DFT results

Crystal & Space group & System & Method & Result \\
\hline
Ba2CuTeO6 & I4/mmm & - & r2SCAN meta-GGA & root-mean-square displacement of Ba along one axis at 298 K 0.077 Å; root-mean-square displacement of Cu along one axis at 298 K 0.077 Å; root-mean-square displacement of Te along one axis at 298 K 0.056 Å; root-mean-square displacement of O along one axis at 298 K 0.095 Å \\
Cs2VBr4Cl2 & Fmmm & - & HSE06 hybrid DFT & calculated minimum direct energy gap 1.75 eV \\
CsSm2CuSe4 & Cmcm, no. 63 & - & r²SCAN+rVV10 & formation energy -1.8 eV per atom \\
(112)-oriented MoO surface & P4_2/mmc, no. 131 & - & r²SCAN+U & surface formation energy 1.4 J/m^2 \\
La2PdZn3Al4 & P-4m2, no. 115 & - & r2SCAN meta-GGA & La 5d orbital occupancy per atom 2.4; occupied La 5d band center relative to the Fermi level -2.02 eV; La 4f orbital occupancy per atom 0.1; occupied La 4f band center relative to the Fermi level -1.59 eV; Pd 4d orbital occupancy per atom 9.3; occupied Pd 4d band center relative to the Fermi level -3.40 eV \\
C19H21NO3 & P1, no. 1 & - & r²SCAN+rVV10 & nitrogen electric field gradient (Vzz) -8.81 ×10²¹ V/m²; asymmetry parameter η of the N EFG tensor 0.12; magnitude of the N quadrupole coupling constant 4.35 MHz; position of the highest-frequency peak in the nitrogen NQR spectrum 3.39 MHz \\
Co2RhTa4Se12 & C2/m, no. 12 & - & r²SCAN+rVV10 & nearest-neighbour Co–Se distance 2.36 Å; nearest-neighbour Rh–Se distance 2.42 Å; nearest-neighbour Ta–Se distance 2.51 Å \\
Ti4PdAl5 & P4/mmm & - & r2SCAN meta-GGA & incompressibility K 121 GPa \\
AgIn4Sn & Fddd, no. 70 & - & r2SCAN meta-GGA & optical absorption per unit volume of a small spherical particle in water between 400 and 700 nm 5.6 μm²/μm³; optical absorption per unit volume of a small spherical particle in water between 700 and 1350 nm 1.3 μm²/μm³ \\
ZrCoNi & Imma, no. 74 & - & r²SCAN + spin-orbit coupling & Co orbital magnetic moment (spin quantization axis along b) 0.061 Bohr magnetons; Ni orbital magnetic moment (spin quantization axis along b) 0.000 Bohr magnetons \\
(0001)-oriented Nb4VSn2 surface & R-3m, no. 166 & 13.1 Å slab & SevenNet-0 (machine-learned potential) & surface formation energy 2.1 J/m^2 \\
CaNiIrGe2 & I-4m2 & - & r2SCAN meta-GGA & Im ε_inter at ħω = 3 eV 12; Im ε_inter at ħω = 5 eV 5.9 \\